Calculated properties

When YHf4Zn5 (P4/mmm) is calculated with DFT (r2SCAN), the resistivity–mean free path product along the worst axis is 90.5 ×10⁻¹⁶ Ω m².

When Mg4Pd5Ga intermetallic (P4/mmm) is calculated with DFT (r2SCAN), the resistivity–mean free path product along the worst axis is 11.7 ×10⁻¹⁶ Ω m².

We ran DFT (r2SCAN) on TaCrRh6 (P4/mmm) and found that its resistivity–mean free path product along the worst axis is 11.8 ×10⁻¹⁶ Ω m².

We ran r²SCAN+rVV10 on Sr2Au3ZnSb4 (P-4m2) and found that its resistivity–mean free path product along the worst axis is 225 ×10⁻¹⁶ Ω m².

We ran DFT (r2SCAN) on Nb2CrMn intermetallic (P4/mmm) and found that its resistivity–mean free path product along the worst axis is 9.43 ×10⁻¹⁶ Ω m² and its transport spin polarization Pt is -13 %.

When NiIr2 intermetallic (P-3m1) is calculated with DFT (r2SCAN), the resistivity–mean free path product along the worst axis is 8.54 ×10⁻¹⁶ Ω m².

We ran DFT (r2SCAN) on Ni2RhZn3 intermetallic (Cmmm) and found that its resistivity–mean free path product along the worst axis is 19.5 ×10⁻¹⁶ Ω m².

When Sc6C2OS3 (C2/m) is calculated with DFT (r2SCAN), the resistivity–mean free path product along the worst axis is 23.6 ×10⁻¹⁶ Ω m².

When NbVCrRu intermetallic (P4mm) is calculated with DFT (r2SCAN), the resistivity–mean free path product along the worst axis is 16.0 ×10⁻¹⁶ Ω m² and the transport spin polarization Pt is 2 %.

When Sc3Au2Ga3 intermetallic (Cmcm) is calculated with DFT (r2SCAN), the resistivity–mean free path product along the worst axis is 31.4 ×10⁻¹⁶ Ω m².

We ran DFT (r2SCAN) on BaCu5Au7 intermetallic (Imm2) and found that its resistivity–mean free path product along the worst axis is 26.0 ×10⁻¹⁶ Ω m².

When Y8P4Se3 (C2/m) is calculated with DFT (r2SCAN), the resistivity–mean free path product along the worst axis is 30.7 ×10⁻¹⁶ Ω m².

When vanadium tungsten phosphide (VWP2) (Pmc21) is calculated with DFT (r2SCAN), the resistivity–mean free path product along the worst axis is 36.9 ×10⁻¹⁶ Ω m².

We ran DFT (r2SCAN) on Ca2Rh4InSb3 (P-4m2) and found that its resistivity–mean free path product along the worst axis is 27.0 ×10⁻¹⁶ Ω m².

When Sc5Mg2Rh2Cu intermetallic (P4/mbm) is calculated with DFT (r2SCAN), the resistivity–mean free path product along the worst axis is 26.7 ×10⁻¹⁶ Ω m².

When ZrTiAl (Cmcm) is calculated with DFT (r2SCAN), the resistivity–mean free path product along the worst axis is 39.4 ×10⁻¹⁶ Ω m².